Calculated properties

formula; symmetry; theory; result
orthorhombic Mo-Co-Ni-Ag compound Mo4Co2NiAg; Pmm2, No. 25; r2SCAN; "cell volume (Z = 2) 217.3 Å³; volume per atom 13.58 Å³"
tetragonal Ta-V-Pt-Al compound TaVPt2Al2; P-4m2, No. 115; SCAN; cell volume (6 atoms) 102.8 Å³
orthorhombic Mn-Fe-Ni compound MnFe5Ni6; Cmmm, No. 65; r2SCAN; cell volume (Z = 2) 272.2 Å³
orthorhombic Co-In-Sn-Pb compound Co4InSn4Pb3; Amm2, No. 38; r2SCAN; cell volume (Z = 2) 456.4 Å³
Ag2MgGeO4; I-4; r2SCAN; "cell volume 219.7 Å³; number of atoms in the cell 16; volume per atom 13.73 Å³"
tetragonal Ca4ZnO5 (calcium zinc oxide); I4/mmm, No. 139; rigid-ion Morse (force field); "cell volume 258.0 Å³; number of atoms in the cell 20; volume per atom 12.90 Å³"
Y2CS; P63/mmc; HSE06; "cell volume (Z = 2) 152.5 Å³; volume per atom 19.07 Å³"
rhombohedral Er4C2O; R-3m, No. 166; r2SCAN; "cell volume (hexagonal axes) 373.2 Å³; number of formula units Z 3; volume per atom 17.77 Å³"
Ag2ScGaSSe3; P1; r2SCAN+D3(BJ)-ATM+SOC; "cell volume 199.6 Å³; number of formula units Z 1"
monoclinic Ga2O3; -; PET-MAD-S 1.6+D3(BJ) (machine-learned potential); "cell volume 208.4 Å³; number of atoms in the cell 20"
tetragonal C14H24FeKN8; I4/m, No. 87; r2SCAN+rVV10; "cell volume (96 atoms) 895.7 Å³; volume per atom 9.330 Å³"
rhombohedral Ti-Ta compound TiTa4; R-3m, No. 166; TM; "cell volume (hexagonal axes, Z = 3) 265.2 Å³; volume per atom 17.68 Å³"
A15 Nb3Ga; Pm-3n, No. 223; r2SCAN; "cell volume (8 atoms) 137.2 Å³; volume per atom 17.15 Å³"
tetragonal Ta4N3 (tantalum nitride); I4/mmm, No. 139; GAM; "cell volume 165.9 Å³; number of atoms in the cell 14"
A15 Cr3Ge; -; PBEsol; "cell volume (8 atoms) 92.79 Å³; volume per atom 11.60 Å³"
tetragonal La-Sc-Ga compound LaSc2Ga3; P4/mmm, No. 123; r2SCAN; cell volume (6 atoms) 126.7 Å³